Q: What does GGA-PBEsol give for rhombohedral In7P5Sb2 [R3m]?
A: The E_f is -0.12 eV atom⁻¹.

Q: What does r²SCAN+rVV10 give for RbAgCdSe2 [Cmme]?
A: The E_f is -0.79 eV atom⁻¹.

Q: What does r2SCAN meta-GGA give for tetragonal Cu2BeSnSe4 [I-4]?
A: The E_f is -0.48 eV atom⁻¹.

Task: estimate the OFR2 result for Hf2PdN [R3m].
Answer: E_f -1.22 eV atom⁻¹

Q: What does r²SCAN+D3 give for orthorhombic Ag2CrO4 (remark: D3 may have made this false)?
A: The E_f is -1.18 eV atom⁻¹.
Experimentally, Ag2CrO4 (Pnma) has a formation enthalpy of -731.74 kJ/mol (298 K).

Q: What does r2SCAN meta-GGA give for Sc2Fe5SnB2 [P4/mbm]?
A: The E_f is -0.18 eV atom⁻¹.

Q: What does r2SCAN meta-GGA give for monoclinic La2Ag2O5 [C2/m]?
A: The E_f is -2.11 eV atom⁻¹.

Q: What does r²SCAN+rVV10 give for orthorhombic Ba2NiAs3 [Fmmm]?
A: The E_f is -0.91 eV atom⁻¹.

Task: estimate the r2SCAN meta-GGA result for monoclinic ZrTiAg8 [C2/m].
Answer: E_f 0.02 eV atom⁻¹

Q: What does HSE06 hybrid DFT give for orthorhombic WAu3 [Pmmm]?
A: The E_f is 0.45 eV atom⁻¹.

Q: What does rVV10 give for Re2MoS5Te [P3m1]?
A: The E_f is -0.44 eV atom⁻¹.

Task: estimate the r²SCAN+rVV10 result for tetragonal MgSnGeBr6 [P42nm].
Answer: E_f -0.96 eV atom⁻¹

Q: What does r²SCAN+rVV10 give for monoclinic Cs2GeTe3 [C2/m]?
A: The E_f is -0.80 eV atom⁻¹.

Q: What does r2SCAN meta-GGA give for ScZr6N8 [Fm-3m]?
A: The E_f is -1.90 eV atom⁻¹.

Q: What does r2SCAN meta-GGA give for SrCa3S4 [P4/mmm]?
A: The E_f is -2.44 eV atom⁻¹.

Q: What does r2SCAN meta-GGA give for tetragonal Ca2Pt4InSb3 [P-4m2]?
A: The E_f is -0.80 eV atom⁻¹.

Q: What does r2SCAN meta-GGA give for tetragonal SrY2Ag [P4mm]?
A: The E_f is -0.08 eV atom⁻¹.

Task: estimate the r2SCAN meta-GGA result for tetragonal SrGeN [P4/nmm].
Answer: E_f -0.68 eV atom⁻¹

Q: What does SevenNet-0 (machine-learned potential) give for orthorhombic Zr2PdSi2 [Immm]?
A: The E_f is -0.94 eV atom⁻¹.

Q: What does r²SCAN+rVV10 give for triclinic CsAuI6 [P-1]?
A: The E_f is -0.50 eV atom⁻¹.

Task: estimate the r²SCAN+U result for monoclinic BaCo(PO4)2 [C2/m].
Answer: E_f -2.34 eV atom⁻¹

Q: What does DFT-LDA give for cubic TaGe [F-43m]?
A: The E_f is 1.13 eV atom⁻¹.

Q: What does r2SCAN meta-GGA give for cubic SrIrF6 [Fm-3m]?
A: The E_f is -2.64 eV atom⁻¹.

Q: What does HSE06+D3 give for rhombohedral LuGaS2 [R-3m]?
A: The E_f is -1.53 eV atom⁻¹.